Calculated properties

Cs2LiGdI6 [P63mc] by DFT-PBE → net magnetic moment μ 0.7 Bohr magnetons per atom
LiAsF6 [P42/m] by r²SCAN+rVV10 → net magnetic moment μ 0.0 Bohr magnetons per atom